Computed values

the study of doping limits (r2SCAN+rVV10, against HSE06's band edges) run on CdSb2O6 (P321) finished: EF − EV at the p-type doping limit = 1.72 eV, n-type Fermi-level pinning position below the conduction band edge = -1.43 eV
the study of doping limits (r2SCAN, against HSE06's band edges) run on CsGaS2-mC64 (C2/c) finished: EF − EV at the p-type doping limit = 0.13 eV, n-type Fermi-level pinning position below the conduction band edge = 0.36 eV
the study of doping limits (r2SCAN, against HSE06's band edges) run on BiScO3 (C2/c) finished: EF − EV at the p-type doping limit = 1.20 eV
the study of doping limits (r2SCAN+rVV10, against HSE06's band edges) run on La3YS6 (P21/m) finished: EF − EV at the p-type doping limit = 0.35 eV, n-type Fermi-level pinning position below the conduction band edge = -0.87 eV